Calculated properties

tetragonal Au<sub>3</sub>VO<sub>4</sub> (I-42m) / DFT-PBEsol / cell volume (Z = 2) 239.1 Å³ / volume per atom 14.94 Å³
tetragonal calcium indium sulfide (I422) / DFT-PBEsol / cell volume (Z = 2) 330.6 Å³
rhombohedral ZrSSe (R3m) / PBE+D3(BJ) / cell volume (hexagonal axes) 205.0 Å³ / number of atoms in the cell 9
hexagonal Ba<sub>5</sub>TeS<sub>4</sub> (P6<sub>3</sub>/mmc) / r2SCAN+rVV10 / cell volume (20 atoms) 693.4 Å³
baddeleyite-type hafnium dioxide / DFT-r2SCAN / cell volume 138.5 Å³ / number of formula units Z 4 / volume per atom 11.54 Å³
trigonal BaCu<sub>2</sub>GeS<sub>4</sub> (P3<sub>1</sub>21) / BLYP / cell volume (24 atoms) 568.6 Å³
orthorhombic Mg<sub>6</sub>Zn<sub>2</sub>Te<sub>7</sub>Se (Imm2) / SevenNet-0 (machine-learned potential) / cell volume 836.9 Å³ / number of formula units Z 2
tetragonal Ta<sub>4</sub>VRu<sub>3</sub> (P4/mmm) / r2SCAN+rVV10 / cell volume (8 atoms) 123.6 Å³
orthorhombic Cs<sub>2</sub>Li<sub>2</sub>HfS<sub>4</sub> (C222) / DFT-PBEsol / cell volume 499.5 Å³ / number of atoms in the cell 18
rock-salt tin monotelluride / LAK / cell volume 279.8 Å³ / number of atoms in the cell 8
Zr2CrFe3 (R-3m) / PET-OMat-S (machine-learned potential) (remark: not the ground state) / cell volume (hexagonal axes) 255.7 Å³ / number of formula units Z 3
hexagonal Pd<sub>2</sub>Ge / DFT-PBE / cell volume (9 atoms) 138.9 Å³ / volume per atom 15.43 Å³
hexagonal LuNb<sub>4</sub>O<sub>8</sub> (P-6m2) / DFT-r2SCAN / cell volume 168.7 Å³ / number of atoms in the cell 13
rhombohedral Sc<sub>4</sub>IrCu<sub>3</sub> (R-3m) / DFT-r2SCAN / cell volume (hexagonal axes, 24 atoms) 404.4 Å³
orthorhombic Ag<sub>2</sub>Cu<sub>3</sub>Al<sub>8</sub> (Cmmm) / r2SCAN+SOC / cell volume (26 atoms) 418.1 Å³
Cd2IBr3 (Pmn21) / HSE06+D3 / cell volume 357.7 Å³ / number of atoms in the cell 12
monoclinic Sc<sub>2</sub>Ti<sub>2</sub>O<sub>7</sub> (C2/m) / rigid-ion Morse (force field) / cell volume (Z = 2) 290.6 Å³ / volume per atom 13.21 Å³
tetragonal Ca<sub>5</sub>Zn<sub>4</sub>Ge (P4/mmm) / DFT-r2SCAN / cell volume (10 atoms) 242.1 Å³
orthorhombic W<sub>2</sub>Mo<sub>4</sub>RuCu (Pmmm) / DFT-PBEsol / cell volume (Z = 1) 118.3 Å³
rhombohedral In<sub>2</sub>Al<sub>5</sub>P<sub>2</sub>As<sub>5</sub> (R3m) / DFT-PBE / cell volume (hexagonal axes, 42 atoms) 1021 Å³
cubic zirconium oxide sulfide / r2SCAN+rVV10 / cell volume (Z = 4) 185.8 Å³
CaPd2As2 (I4/mmm) / DFT-PBEsol / cell volume 185.8 Å³ / number of formula units Z 2 / volume per atom 18.58 Å³
orthorhombic CaNi<sub>2</sub>(VO)<sub>2</sub>(PO<sub>4</sub>)<sub>4</sub> (Pmc2<sub>1</sub>) / r2SCAN+U / cell volume 671.8 Å³ / number of atoms in the cell 54
tetragonal CdSnTe<sub>2</sub> (P4/mmm) / DFT-PBEsol / cell volume (4 atoms) 114.4 Å³ / volume per atom 28.61 Å³